Simulation summary

Ca₂MgNpO₆ (P2₁/c, No. 14) by r2SCAN -> E above hull 11 meV/atom, atomization energy per atom 5.95 eV per atom, D_calc 5.75 g/cm³, formation enthalpy with spin-orbit coupling -3.257 eV per atom
Be₂Cd₃STe₄ (Imm2, No. 44) by optB86b-vdW (remark: doubtful: it includes the strain energy of another functional's geometry) -> energy of mixing ΔE_mix (reference states: Be₅STe₄ and Cd₅STe₄, both in space group Imm2) 15.07 meV/atom
rock-salt CoO by rVV10 -> Co spin moment 2.34 μB [observed: ordered moment 3.8 μB (rock salt, for Co)]
La₆BiO₁₂ (R3̄, No. 148) by r2SCAN -> absolute value of eQV_zz/h at the bismuth nucleus 169 MHz, highest zero-field quadrupole resonance frequency of the Bi nuclei 28.2 MHz
CaMg₂ on a GaN (0001) substrate by r2SCAN -> interfacial energy σ 0.70 J/m2
bromoform (CHBr₃) (P6₃, No. 173), under 1.5 GPa by HSE06+D3 -> lattice constant a 6.169 Å, c-axis lattice parameter 6.786 Å, D_calc 3.753 g/cm³, average nearest-neighbour interatomic distance 1.582 Å, shortest center-to-vertex distance in the H coordination polyhedron 1.084 Å, distance from hydrogen to the furthest atom in its first coordination sphere 1.084 Å
Ag4Au2In (Cm) by vdW-DF2 -> cell volume per atom 21 Å^3/atom
KAlGe₂O₆ (C2/c, No. 15) by HSE06 -> computed E_g 5.3 eV
Al2O3, H migration by the interstitial mechanism, corundum, charge -1 by r2SCAN (remark: this method missed its lab check) -> ΔE_m for three-dimensional migration 1.46 eV
Ni₉CuAl₂ (P4/mmm, No. 123) by r2SCAN -> 3d-projected local density of states at the Fermi level per eV per nickel atom 0.69, 3d-projected local density of states at the Fermi level per eV per copper atom 0.34, 3p-projected local density of states at the Fermi level per eV per aluminum atom 0.15
Bi2Te2S (R-3m) by Boltzmann equation in r2SCAN+rVV10 (remark: relaxed again to a volume 8% larger than its try's) -> proportion of κ_L due to wave-like phonon tunnelling at room temperature (Boltzmann equation, r2SCAN) 5.00 %, r2SCAN Boltzmann-transport lattice thermal conductivity anisotropy (highest/lowest direction) at room temperature 3.47, κ_lat along the lowest-conductivity axis (T = 300 K, BTE, r²SCAN) 0.79 W/mK, average frequency-normalised phonon linewidth at room temperature (Boltzmann transport, r2SCAN) 2.90 %, directionally averaged lattice thermal conductivity κ_L at room temperature from the r2SCAN phonon BTE 2.08 W/mK
K2ZnSb(SH)S3 (P-1) by r2SCAN shifted to the HSE06 gap -> principal refractive index at 589 nm approximately along b* 2.08, index of refraction at 589 nm along a principal axis tilted 16° from a 2.24, refractive index at 19° from [001] at a wavelength of 589 nm 2.26
KCa₂TaO₅ (Immm, No. 71) by PBEsol (remark: doubtful) -> hole conductivity effective mass (directional harmonic mean) 1.929 m₀
Sr2BiPuO6 (C2/m) by r2SCAN+U -> formation energy per atom -2.7 eV per atom
TmVO4 (I41/amd), at 600 K by r2SCAN -> upper cut-off frequency enclosing 50% of the integrated spectral thermal conductivity κ(ω) 67 cm-1, upper cut-off frequency enclosing 90% of the integrated spectral thermal conductivity κ(ω) 312 cm-1
SbP₃O₉ (Cc, No. 9) by r2SCAN -> stiffness coefficient c11 83.2 GPa, stiffness coefficient c12 23.9 GPa, stiffness coefficient c13 29.9 GPa, stiffness coefficient c22 55.7 GPa, stiffness coefficient c23 36.3 GPa, stiffness coefficient c33 91.3 GPa
CaLa2Ga2 (P4/mbm) by r2SCAN (remark: metallic, and in good metals electrons carry most of the heat) -> bulk-to-shear modulus ratio 1.98, compressional wave velocity 3.90 km s⁻¹, transverse elastic wave velocity v_t 2.14 km s⁻¹, v_m 2.39 km s⁻¹, Debye characteristic temperature 229 K, κ_L,min 0.47 W/mK
(130) Ti₃SiN surface (Cmcm, No. 63), terminated by Si over Ti by r2SCAN -> half the trace of the surface stress tensor (tensile positive) 2.3 N/m
PdSn (Pnma), at 300 K by r2SCAN -> upper cut-off frequency enclosing 50% of the integrated spectral thermal conductivity κ(ω) 48 cm-1, upper cut-off frequency enclosing 90% of the integrated spectral thermal conductivity κ(ω) 116 cm-1
Ag5Br5Cl2 (P-1) by HSE06 -> maximum magnitude of the atomic-sphere moment μ(Ag) 0.30 μB, maximum magnitude of the atomic-sphere moment μ(Br) 0.24 μB
CsZn₄(BO₃)(PO₄)₂ (P2₁/m, No. 11) by r2SCAN -> stiffness coefficient c11 105 GPa, stiffness coefficient c12 44.0 GPa, stiffness coefficient c13 33.4 GPa, stiffness coefficient c22 96.9 GPa, stiffness coefficient c23 30.2 GPa, stiffness coefficient c33 76.6 GPa
ordered LiSe₀.₇₅S₀.₂₅ (P3m1, No. 156) by HSE06 -> cell volume per atom 19 Å^3/atom
CsK(BH₄)₂ (R3̄m, No. 166) by r2SCAN -> valence-band hole effective mass within the ab plane 4.8 m₀, hole effective mass along c 4.2 m₀
Tl₃NiMn₂Cl₉ (P3̄m1, No. 164) by r2SCAN+U -> electron eff. mass (ab plane) 1.4 m₀
(011) Sn₂P₂Se₆ surface (P2₁/c, No. 14), terminated by Se over Sn, from the bulk band edges by r2SCAN+rVV10 -> surface electron affinity χ 4.2 eV
(110) Nb₃Re₂C surface (P4₁32, No. 213) by r2SCAN -> surface energy γ 2.7 J/m2
Sc4TeS2 (Cmcm), (130) surface by r2SCAN+rVV10 -> surface energy γ 0.9 J/m2
Hf₃Cu₄Si₂ (P6̄2m, No. 189), inner-shell 2p electrons of Cu atoms, reference: copper, in space group 225 by r2SCAN -> binding energy below the Fermi energy 933.30 eV, binding energy shift ΔE_B 0.60 eV, initial-state core-level shift 0.82 eV, core-level shift due to final-state effects -0.22 eV
Fr₂InGaCl₆ (Fm3̄m, No. 225) by r2SCAN+rVV10 -> 3p orbital population per Cl atom (occupied states) 5.5, VBM-referenced center of mass of the occupied Cl 3p partial DOS -2.80 eV
NaGaVO₄ (I4̄, No. 82) by r2SCAN+D3(BJ) -> cell volume per atom 15 Å^3/atom
Ba2La2ZnW2O12 (R-3), (10-17) surface, ending in O over O, O and O by r2SCAN -> surface energy γ 0.8 J/m2
ErSCl (Pmmn) by r2SCAN+rVV10 -> rms vibrational amplitude of Cl in the a direction at 298 K 0.112 Å, square root of the b-axis mean-square displacement of Cl at 298 K 0.174 Å, rms thermal displacement of Cl atoms parallel to c at 298 K 0.116 Å